| formula | symmetry | functional | per-atom electron population of the occupied Y(4d) states | barycentre of the filled part of the Y 4d band referenced to the Fermi energy [eV] | per-atom electron population of the occupied Rh(4d) states | barycentre of the filled part of the Rh 4d band referenced to the Fermi energy [eV] | per-atom electron population of the occupied Pt(5d) states | barycentre of the filled part of the Pt 5d band referenced to the Fermi energy [eV] |
|---|---|---|---|---|---|---|---|---|
| Pt2Rh3Y8 | Cmmm, #65 | r²SCAN | 2.0 | -2.20 | 8.4 | -2.64 | 9.0 | -3.88 |